Computed values

* Y2Rh2Zn intermetallic (No. 71), (010) surface plane, 11.6-Å-thick slab: r2SCAN mean distance to the closest neighbouring atom 2.630 Å, slab thickness between the outermost nuclei 10.88 Å, minimum interatomic distance 2.437 Å
* VCu intermetallic (No. 65), at the lattice parameters of VIr: r2SCAN mean distance to the closest neighbouring atom 2.459 Å, ⟨d_NN⟩ (Cu site, 13-fold coordination) 2.732 Å